Computed values

## SrRuSi2 (P21/m)
DFT-r2SCAN results
shear modulus: 58.8 GPa
Young's modulus: 149 GPa
Poisson ratio: 0.27
density: 5.28 g/cm³
hydrostatic bulk modulus: 106 GPa
universal anisotropy index: 0.28

## NbTaSrBaO7 (Cm, No. 8)
DFT-r2SCAN results
shear modulus: 68 GPa
Young's modulus: 173 GPa

## amorphous Si78Al22 oxynitride with 55% N
r2SCAN+rVV10 results
remark: a learned potential made the glass
Cahill-Pohl minimum thermal conductivity at 300 K: 1.5 W/(m K)
Cahill-Pohl minimum thermal conductivity at high temperature: 2.0 W/(m K)
longitudinal speed of sound: 8.60 km/s
transverse speed of sound: 4.97 km/s

## Cr4FeAgSe8 (F-43m, No. 216)
r2SCAN with spin–orbit coupling results
orbital moments (spins along a, Ag): 0.006 μB
orbital moments (spins along a, Fe): 0.071 μB
orbital moments (spins along a, Cr): -0.007 μB

## ZnAgSr2F8 (P-1, No. 2)
DFT-r2SCAN results
shear modulus: 26.4 GPa
Young's modulus: 67.5 GPa
Poisson ratio: 0.28
density: 4.64 g/cm³
hydrostatic bulk modulus: 48.5 GPa
universal anisotropy index: 0.68

## V2NbB6 (P6/mmm, No. 191)
DFT-r2SCAN results
absorption of a small sphere in water (400 to 700 nm): 18 μm²/μm³
absorption of a small sphere in water (700 to 1350 nm): 4.3 μm²/μm³

## Cu2Ni5Hf2 (C2/m, No. 12)
DFT-r2SCAN results
quadrupole coupling size (Cu): 21.7 MHz
highest NQR line (Cu): 12.0 MHz

## ordered AuIn1.5Ga0.5 (P-4m2, No. 115)
DFT-r2SCAN results
electrons per atom (filled shells, Au 5d): 9.5
band centre from the Fermi level (filled shells, Au 5d): -5.40 eV
electrons per atom (filled shells, In 5s): 1.2
band centre from the Fermi level (filled shells, In 5s): -5.64 eV
electrons per atom (filled shells, In 5p): 2.0
band centre from the Fermi level (filled shells, In 5p): -3.74 eV